Computed values

PBEsol run on SrV2O5 (P21/m), neutral vanadium vacancy, 32 atoms per supercell (remark: doubtful: it relaxed to a cell whose proportions differ from the given one's by over 8%) finished: net spin moment of the cell = 3 μB, largest spin moment on one atom = 0.782 μB
r2SCAN+rVV10 run on Mo3VSeTe7 (P3m1), Sb substituting for Te (site 6 of 7), 1 in 21 finished: net spin moment of the cell = 3.908 μB, largest spin moment on one atom = 1.491 μB
BEEF-vdW run on Cd5HgSe6 (R3), Bi atom occupying a Se lattice site (site 3 of 4), 1/12 substitution (remark: doubtful: the moment doesn't fit the electron count, so bands are partly filled on this k-mesh) finished: net spin moment of the cell = 0.751 μB, largest spin moment on one atom = 0.203 μB
r2SCAN+rVV10 run on γ-InSe (R3m), Ir substituting for In (site 2 of 2), 1 in 14 finished: net spin moment of the cell = 2 μB, largest spin moment on one atom = 0.943 μB
PBEsol run on Ba5Nb4O15 (P-3m1), Re atom occupying a Nb lattice site (6-fold site), 1/4 substitution (remark: doubtful: the moment doesn't fit the electron count, so bands are partly filled on this k-mesh) finished: net spin moment of the cell = 1.6 μB, largest spin moment on one atom = 0.693 μB
PBEsol run on scheelite-type ZrSiO4, Re atom occupying a Zr lattice site, 1/8 substitution finished: net spin moment of the cell = 1 μB, largest spin moment on one atom = 0.604 μB
r2SCAN run on LaLuTa2O8 (P2), W substituting for Ta (site 2 of 2), 1 in 4 finished: net spin moment of the cell = 1 μB, largest spin moment on one atom = 0.694 μB
r2SCAN+D3(BJ) run on RbCu2VS4 (Ama2), Cl substituting for S (next to 2 Cu and 1 V), 1 in 16 finished: net spin moment of the cell = 1 μB, largest spin moment on one atom = 0.932 μB
LDA run on CaCl2 (Pbcn), Sc atom occupying a Ca lattice site, 1/8 substitution finished: net spin moment of the cell = 1 μB, largest spin moment on one atom = 0.784 μB
r2SCAN+D3(BJ) run on ordered W0.5Mo0.5S0.5Se1.5 (R3m), neutral W vacancy, 24 atoms per supercell (remark: doubtful: the moment doesn't fit the electron count, so bands are partly filled on this k-mesh) finished: net spin moment of the cell = 0.750 μB, largest spin moment on one atom = 0.150 μB
r2SCAN run on Sr2CoZnO2Se2 (Cm), S atom occupying an O lattice site (next to 1 Zn), 1/8 substitution finished: net spin moment of the cell = 0.000 μB, largest spin moment on one atom = 2.290 μB
r2SCAN+D3(BJ) run on 2H-WSe2, Ni atom occupying a W lattice site, 1/18 substitution finished: net spin moment of the cell = 4 μB, largest spin moment on one atom = 1.274 μB
r2SCAN run on 2H-YCuO2, Sb atom occupying a Cu lattice site, 1/8 substitution (remark: doubtful: the moment doesn't fit the electron count, so bands are partly filled on this k-mesh) finished: net spin moment of the cell = 1 μB, largest spin moment on one atom = 0.148 μB
r2SCAN run on cubic Hf3N4 (I-43d), Pd substituting for Hf, 4.17% Pd finished: net spin moment of the cell = 0.000 μB, largest spin moment on one atom = 0.003 μB
PBEsol run on PdF3 (P321), Cu atom occupying a Pd lattice site (site 1 of 2), 1/9 substitution (remark: doubtful: two programs disagree under PBEsol) finished: net spin moment of the cell = 1.793 μB, largest spin moment on one atom = 0.513 μB
r2SCAN run on elpasolite K2NaCrF6, Sn atom occupying a Cr lattice site, 1/4 substitution finished: net spin moment of the cell = 10 μB, largest spin moment on one atom = 2.547 μB